Calculated properties

| formula | symmetry | functional | gap slope with pressure [meV/GPa] | calculated gap slope with log volume [eV] | calculated least direct gap slope with log volume [eV] | hydrostatic bulk modulus [GPa] |
|---|---|---|---|---|---|---|
| La2GeO7C | No. 2 | DFT-r2SCAN | 55.6 | -5.33 | -5.33 | 95.9 |
| Sn2CaBr6 | No. 12 | r2SCAN+rVV10 | -103 | 1.94 | 2.50 | 18.8 |